Computed values

r2SCAN+rVV10 gives BiOI monolayer in contact with CuZn(110) a work per unit area to rigidly separate the interface of 0.337 J m-2, an interface distance d of 3.286 angstrom, a work function Φ of the contact of 4.801 eV and a vacuum level shift on adding the 2D layer of -0.361 eV. r2SCAN+rVV10 predicts that phosphorene monolayer in contact with Ru(0001) (remark: the sheet didn't stay whole) has a work per unit area to rigidly separate the interface of 3.66 J m-2, an interface distance d of 1.98 angstrom, a work function Φ of the contact of 5.15 eV and a vacuum level shift on adding the 2D layer of -0.664 eV.